DFT (r2SCAN) predicts that Heusler SnPd2Lu has a unit cell volume of 296.2 Å³ and a number of formula units Z of 4.
DFT (r2SCAN) predicts that monoclinic Ga2S3 (gallium sesquisulfide) [#12] has a unit cell volume of 389.6 Å³ and a number of atoms in the cell of 20.
DFT (r2SCAN) gives monoclinic NbTa3Ga4O16 [#5] a unit cell volume of 511.7 Å³, a number of formula units Z of 2 and a volume per atom of 10.66 Å³.
DFT (r2SCAN) predicts that CaNd3Sc4Te8 [R-3m] has a unit cell volume (hexagonal axes, 48 atoms) of 1376 Å³ and a volume per atom of 28.66 Å³.
DFT (r2SCAN) predicts that monoclinic Nb25Ba4O40 [#10] has a unit cell volume (Z = 1) of 900.5 Å³.
DFT (r2SCAN) gives trigonal Zr2PO2 [#164] a unit cell volume (Z = 1) of 71.25 Å³ and a volume per atom of 14.25 Å³.
EAM (force field) gives Ni2ZrTi [C2/m] (remark: doubtful: it relaxed to a cell whose proportions differ from the given one's by over 8%) a unit cell volume of 240.0 Å³ and a number of formula units Z of 4.
DFT-PBEsol gives CaZn2As2 [P-3m1] a unit cell volume of 102.0 Å³ and a number of atoms in the cell of 5.
hybrid DFT (HSE06) predicts that trigonal PtLaSbO6 [#149] has a unit cell volume of 124.4 Å³ and a number of formula units Z of 1.
SevenNet-l3i5 (machine-learned potential) predicts that cubic SnInTa6 [#200] has a unit cell volume (8 atoms) of 151.8 Å³.
MACE-MPA-0 (machine-learned potential) gives monoclinic ordered Sn0.25Si0.25Ge0.5 [#12] a unit cell volume of 398.5 Å³ and a number of atoms in the cell of 16.
DFT (r2SCAN) gives tetragonal SnHgCuAgTe4 [#82] a unit cell volume of 513.0 Å³ and a number of atoms in the cell of 16.
PET-OMat-S (machine-learned potential) predicts that rhombohedral Cd6S5Te [#146] has a unit cell volume (hexagonal axes) of 996.5 Å³ and a number of atoms in the cell of 36.
DFT (r2SCAN) gives Ta3NbC4 [Pm-3m] a unit cell volume of 89.17 Å³, a number of atoms in the cell of 8 and a volume per atom of 11.15 Å³.
DFT (r2SCAN) predicts that tetragonal Pt8Ge [#139] has a unit cell volume of 273.7 Å³ and a number of atoms in the cell of 18.
SevenNet-0+D3(BJ) (machine-learned potential) predicts that LaBiIn2O6 [Imm2] has a unit cell volume of 284.8 Å³, a number of formula units Z of 2 and a volume per atom of 14.24 Å³.
DFT (r2SCAN) gives tetragonal Ir2Mn6N [#123] a unit cell volume (9 atoms) of 115.7 Å³.
DFT-PBEsol predicts that CdInAlSe4 [I-4] has a unit cell volume (Z = 2) of 377.9 Å³.
PET-OMat-S (machine-learned potential) predicts that cubic Fe3Mn [#221] has a unit cell volume (4 atoms) of 44.24 Å³ and a volume per atom of 11.06 Å³.
r2SCAN+U+rVV10 predicts that CsMnInBr4 [P21/m] has a unit cell volume of 485.0 Å³ and a number of atoms in the cell of 14.
hybrid DFT (HSE06) predicts that HgBiAs [P3m1] has a unit cell volume of 88.15 Å³, a number of atoms in the cell of 3 and a volume per atom of 29.38 Å³.
DFT-PBEsol gives monoclinic ordered K0.4Li0.6I [#12] a unit cell volume of 666.8 Å³ and a number of atoms in the cell of 20.
DFT (r2SCAN) predicts that rhombohedral CuPdBaSi [#160] has a unit cell volume (hexagonal axes, 12 atoms) of 266.0 Å³.
PBE+U predicts that orthorhombic GaBiNi2O5 [#63] has a unit cell volume of 475.2 Å³ and a number of atoms in the cell of 36.
hybrid DFT (HSE06) gives cubic BeZn3Se4 [#215] a unit cell volume of 172.0 Å³ and a number of atoms in the cell of 8.
DFT-PBEsol gives rhombohedral In3Mg2 [#166] a unit cell volume (hexagonal axes) of 351.4 Å³ and a number of formula units Z of 3.
DFT (LDA) predicts that trigonal Ta3NbCN3 [#156] has a unit cell volume (8 atoms) of 85.53 Å³ and a volume per atom of 10.69 Å³.
DFT-PBEsol predicts that orthorhombic Ni3Fe2Mn [#47] has a unit cell volume of 64.31 Å³ and a number of formula units Z of 1.
DFT-PBEsol gives cubic AlCr6Ge [#200] a unit cell volume (Z = 1) of 93.25 Å³.
TM gives tetragonal Zr4Sc [#87] a unit cell volume (10 atoms) of 230.1 Å³.
r2SCAN+D3(BJ) predicts that triclinic In4Ag5 [#2] has a unit cell volume (Z = 1) of 176.0 Å³ and a volume per atom of 19.56 Å³.
DFT (r2SCAN) predicts that monoclinic SrAl2S4 (strontium thioaluminate) [#14] has a unit cell volume (14 atoms) of 358.7 Å³.